monoclinic KUCl6 [No. 5]; r2SCAN+U; E above hull 19 meV/atom; crystallographic density D_x 2.82 g cm⁻³
SrGeTeO6(11-20) [P312]/LiCoO2(10-14) [R-3m] interface, lattice match 2; r2SCAN+rVV10; work of separation 2.03 J/m2; shortest nearest-neighbour distance across the interface 1.83 Å; interfacial dipole shift 0.753 eV
hexagonal TaMo2AlB8 [No. 191]; DFT (PBEsol); K_0 266 GPa
monoclinic ErMoO4Cl [No. 12], substitutional Cr on the Mo site, growth conditions most conducive to defect formation; r2SCAN with HSE06 band edges (remark: further charges may be stable); defect formation energy at mid-gap 1.64 eV